Simulation summary

Task: estimate the r²SCAN+U result for Ni3Fe(PO4)4 (Pm).
Answer: mean atoms-in-molecules (AIM) charge on Ni 1.55 e, mean atoms-in-molecules (AIM) charge on Fe 2.04 e, mean atoms-in-molecules (AIM) charge on P 3.86 e and mean atoms-in-molecules (AIM) charge on O -1.38 e

Q: What does r²SCAN+rVV10 give for Ni(SCN)₂ (C2/m, No. 12)?
A: The mean atoms-in-molecules (AIM) charge on Ni is 1.08 e, the mean atoms-in-molecules (AIM) charge on C is 0.62 e, the mean atoms-in-molecules (AIM) charge on N is -1.39 e and the mean atoms-in-molecules (AIM) charge on S is 0.23 e.

Task: estimate the DFT (r2SCAN) result for Sc(SeO₃)(OH) (P-1, No. 2).
Answer: mean atoms-in-molecules (AIM) charge on Sc 2.18 e, mean atoms-in-molecules (AIM) charge on H 0.62 e, mean atoms-in-molecules (AIM) charge on Se 2.09 e and mean atoms-in-molecules (AIM) charge on O -1.22 e

Q: What does DFT (r2SCAN) give for BiSnF₅ (C2/c, No. 15)?
A: The mean atoms-in-molecules (AIM) charge on Bi is 2.29 e, the mean atoms-in-molecules (AIM) charge on Sn is 1.63 e and the mean atoms-in-molecules (AIM) charge on F is -0.78 e.

Task: estimate the DFT (r2SCAN) result for Na₂YAcF₈ (I-4m2, No. 119).
Answer: mean atoms-in-molecules (AIM) charge on Na 0.92 e, mean atoms-in-molecules (AIM) charge on Y 2.41 e, mean atoms-in-molecules (AIM) charge on Ac 2.47 e and mean atoms-in-molecules (AIM) charge on F -0.84 e

Q: What does DFT (r2SCAN) give for ZnV₂O₆ (P-1, No. 2)?
A: The mean atoms-in-molecules (AIM) charge on Zn is 1.47 e, the mean atoms-in-molecules (AIM) charge on V is 2.31 e and the mean atoms-in-molecules (AIM) charge on O is -1.01 e.

Q: What does r²SCAN+rVV10 give for C₁₀H₁₇BN₄O₅ (P2₁, No. 4)?
A: The mean atoms-in-molecules (AIM) charge on C is 0.65 e, the mean atoms-in-molecules (AIM) charge on H is 0.18 e, the mean atoms-in-molecules (AIM) charge on B is 2.00 e, the mean atoms-in-molecules (AIM) charge on O is -1.20 e and the mean atoms-in-molecules (AIM) charge on N is -1.37 e.

Q: What does DFT (r2SCAN) give for K₂CN₂ (C2/m, No. 12)?
A: The mean atoms-in-molecules (AIM) charge on K is 0.83 e, the mean atoms-in-molecules (AIM) charge on C is 1.57 e and the mean atoms-in-molecules (AIM) charge on N is -1.62 e.

Task: estimate the DFT (r2SCAN) result for TiTa5Mn6 (Cmmm).
Answer: mean atoms-in-molecules (AIM) charge on Ti 1.31 e, mean atoms-in-molecules (AIM) charge on Ta 0.68 e and mean atoms-in-molecules (AIM) charge on Mn -0.79 e

Q: What does DFT (r2SCAN) give for EuPdPtAl₂ (P4/nmm, No. 129)?
A: The mean atoms-in-molecules (AIM) charge on Eu is 1.40 e, the mean atoms-in-molecules (AIM) charge on Pd is -1.67 e, the mean atoms-in-molecules (AIM) charge on Pt is -3.16 e and the mean atoms-in-molecules (AIM) charge on Al is 1.71 e.

Q: What does DFT (r2SCAN) give for Mn2Pd6Sn (P-1)?
A: The mean atoms-in-molecules (AIM) charge on Mn is 0.90 e, the mean atoms-in-molecules (AIM) charge on Pd is -0.42 e and the mean atoms-in-molecules (AIM) charge on Sn is 0.73 e.

Q: What does r²SCAN+U give for FeSnSbO6 (P42nm)?
A: The mean atoms-in-molecules (AIM) charge on Fe is 2.00 e, the mean atoms-in-molecules (AIM) charge on Sn is 2.62 e, the mean atoms-in-molecules (AIM) charge on Sb is 3.10 e and the mean atoms-in-molecules (AIM) charge on O is -1.29 e.

Q: What does DFT (r2SCAN) give for V₂W₂Cr (C2/m, No. 12)?
A: The mean atoms-in-molecules (AIM) charge on V is 0.67 e, the mean atoms-in-molecules (AIM) charge on W is -0.69 e and the mean atoms-in-molecules (AIM) charge on Cr is 0.05 e.

Q: What does DFT (r2SCAN) give for Ru₂Rh₅Pt₂ (P-1, No. 2)?
A: The mean atoms-in-molecules (AIM) charge on Ru is 0.27 e, the mean atoms-in-molecules (AIM) charge on Rh is 0.03 e and the mean atoms-in-molecules (AIM) charge on Pt is -0.35 e.

Q: What does r²SCAN+U+rVV10 give for Cs₃HgMn₂Br₉ (R3m, No. 160)?
A: The mean atoms-in-molecules (AIM) charge on Cs is 0.87 e, the mean atoms-in-molecules (AIM) charge on Hg is 0.76 e, the mean atoms-in-molecules (AIM) charge on Mn is 1.35 e and the mean atoms-in-molecules (AIM) charge on Br is -0.67 e.

Task: estimate the DFT (r2SCAN) result for Ba2Pt2GaSn3 (Cm).
Answer: mean atoms-in-molecules (AIM) charge on Ba 1.25 e, mean atoms-in-molecules (AIM) charge on Pt -1.39 e, mean atoms-in-molecules (AIM) charge on Ga 0.14 e and mean atoms-in-molecules (AIM) charge on Sn 0.05 e

Q: What does DFT (r2SCAN) give for Zr₃VFe₄ (P4/mmm, No. 123)?
A: The mean atoms-in-molecules (AIM) charge on Zr is 1.21 e, the mean atoms-in-molecules (AIM) charge on V is 0.74 e and the mean atoms-in-molecules (AIM) charge on Fe is -1.10 e.

Q: What does DFT (r2SCAN) give for Sm5Ga3 (I4/mcm)?
A: The mean atoms-in-molecules (AIM) charge on Sm is 1.11 e and the mean atoms-in-molecules (AIM) charge on Ga is -1.84 e.

Q: What does r²SCAN+rVV10 give for C₁₁H₁₀O₄ (P-1, No. 2)?
A: The mean atoms-in-molecules (AIM) charge on C is 0.32 e, the mean atoms-in-molecules (AIM) charge on H is 0.13 e and the mean atoms-in-molecules (AIM) charge on O is -1.20 e.

Task: estimate the DFT (r2SCAN) result for AgPdSnSe₄ (Imma, No. 74).
Answer: mean atoms-in-molecules (AIM) charge on Ag 0.32 e, mean atoms-in-molecules (AIM) charge on Pd 0.33 e, mean atoms-in-molecules (AIM) charge on Sn 1.34 e and mean atoms-in-molecules (AIM) charge on Se -0.50 e

Task: estimate the r²SCAN+rVV10 result for Ca₄SiN (Cmcm, No. 63).
Answer: mean atoms-in-molecules (AIM) charge on Ca 1.27 e, mean atoms-in-molecules (AIM) charge on Si -2.60 e and mean atoms-in-molecules (AIM) charge on N -2.09 e

Task: estimate the DFT (r2SCAN) result for Ca₂LaPt (Cmcm, No. 63).
Answer: mean atoms-in-molecules (AIM) charge on Ca 1.17 e, mean atoms-in-molecules (AIM) charge on La 0.20 e and mean atoms-in-molecules (AIM) charge on Pt -2.54 e

Task: estimate the DFT (r2SCAN) result for CoPtCuGa (F-43m, No. 216).
Answer: mean atoms-in-molecules (AIM) charge on Co 0.25 e, mean atoms-in-molecules (AIM) charge on Pt -1.05 e, mean atoms-in-molecules (AIM) charge on Cu 0.19 e and mean atoms-in-molecules (AIM) charge on Ga 0.61 e

Q: What does r²SCAN+rVV10 give for Na₃CeY₃Se₈ (R-3m, No. 166)?
A: The mean atoms-in-molecules (AIM) charge on Na is 0.86 e, the mean atoms-in-molecules (AIM) charge on Ce is 1.84 e, the mean atoms-in-molecules (AIM) charge on Y is 1.97 e and the mean atoms-in-molecules (AIM) charge on Se is -1.29 e.

Task: estimate the r²SCAN+U+rVV10 result for CdFeI₄ (I-4, No. 82).
Answer: mean atoms-in-molecules (AIM) charge on Cd 0.82 e, mean atoms-in-molecules (AIM) charge on Fe 1.03 e and mean atoms-in-molecules (AIM) charge on I -0.46 e

Task: estimate the DFT (r2SCAN) result for Fe6B2P (Immm).
Answer: mean atoms-in-molecules (AIM) charge on Fe 0.37 e, mean atoms-in-molecules (AIM) charge on B -0.68 e and mean atoms-in-molecules (AIM) charge on P -0.89 e

Task: estimate the DFT (r2SCAN) result for L10 NiPt (P4/mmm).
Answer: mean atoms-in-molecules (AIM) charge on Ni 0.43 e and mean atoms-in-molecules (AIM) charge on Pt -0.43 e

Task: estimate the r²SCAN+U result for FeSeO4·H2O (C2/c).
Answer: mean atoms-in-molecules (AIM) charge on Fe 1.56 e, mean atoms-in-molecules (AIM) charge on H 0.65 e, mean atoms-in-molecules (AIM) charge on Se 2.98 e and mean atoms-in-molecules (AIM) charge on O -1.17 e

Task: estimate the DFT (r2SCAN) result for Sr₂PdAu₇ (P-4m2, No. 115).
Answer: mean atoms-in-molecules (AIM) charge on Sr 1.48 e, mean atoms-in-molecules (AIM) charge on Pd -0.11 e and mean atoms-in-molecules (AIM) charge on Au -0.41 e

Task: estimate the DFT (r2SCAN) result for BaRhPuS₃ (Cmcm, No. 63).
Answer: mean atoms-in-molecules (AIM) charge on Ba 1.45 e, mean atoms-in-molecules (AIM) charge on Rh 0.00 e, mean atoms-in-molecules (AIM) charge on Pu 1.77 e and mean atoms-in-molecules (AIM) charge on S -1.08 e

Q: What does DFT (r2SCAN) give for La₃Y (I4/mmm, No. 139)?
A: The mean atoms-in-molecules (AIM) charge on La is -0.05 e and the mean atoms-in-molecules (AIM) charge on Y is 0.16 e.

Q: What does DFT (r2SCAN) give for CuGaGeS₄ (I-4, No. 82)?
A: The mean atoms-in-molecules (AIM) charge on Cu is 0.54 e, the mean atoms-in-molecules (AIM) charge on Ga is 1.30 e, the mean atoms-in-molecules (AIM) charge on Ge is 1.39 e and the mean atoms-in-molecules (AIM) charge on S is -0.81 e.